According to DFT (PBE), Y2Co17C (C2/m) has a volume of the unit cell of 490.8 Å³ and a number of atoms in the cell of 40.